When TiVAs2 [P-3m1] is calculated with r2SCAN meta-GGA, the unit cell volume is 69.00 Å³, the number of atoms in the cell is 4 and the volume per atom is 17.25 Å³.